According to r²SCAN+D4, H2S3Si2 (P-42_1c) has a volume of the conventional unit cell (28 atoms) of 519.1 Å³. At the r²SCAN level, Ni3Pb2Si (P6_3/mmc) shows a cell volume of 210.7 Å³, a number of formula units Z of 2 and a volume per atom of 17.56 Å³. At the r²SCAN level, Pd2Ta (I4/mmm) shows a cell volume (6 atoms) of 94.70 Å³. At the r²SCAN+U level, Mg4O5V (C2/m) shows a volume of the conventional unit cell (20 atoms) of 189.2 Å³. According to PBEsol, C2GeHf4Si (P-6m2) has a unit-cell volume (8 atoms) of 122.6 Å³. At the HSE06 level, CaRu2Sb2 (I4/mmm) shows a volume of the conventional unit cell of 213.6 Å³ and a number of formula units Z of 2. At the SevenNet-0 (machine-learned potential) level, GaNbF8 (Cmmm) shows a cell volume of 291.4 Å³ and a number of formula units Z of 2. According to CHGNet 0.3.0+D3(BJ) (machine-learned potential), wurtzite AlSb has a unit cell volume of 115.1 Å³ and a number of formula units Z of 2.